{"formula": "Pca21 ZrO2(100)/Pcca BiGaO3(100) junction", "xc": "r²SCAN+rVV10", "work of separation [J/m²]": 1.99, "shortest distance across [Å]": 1.98, "interface dipole [eV]": 1.58}
{"formula": "hexagonal Sr3SbBO3", "sg": "#194", "xc": "r²SCAN", "energy above hull [meV/atom]": 0.0, "cohesive energy [eV/atom]": 5.42, "density [g/cm³]": 4.35, "formation energy with spin-orbit coupling [eV/atom]": -2.586}
{"formula": "tetragonal Al2CS", "sg": "#115", "xc": "PET-OMat-S (machine-learned potential)", "lowest optical phonon at the zone centre (negative if imaginary) [cm⁻¹]": 218.9}
{"formula": "SrCu2(TeO3)2Cl2", "sg": "P21", "xc": "r²SCAN", "sizes of spin moments (with spin-orbit coupling, Cu) [μB]": 0.64}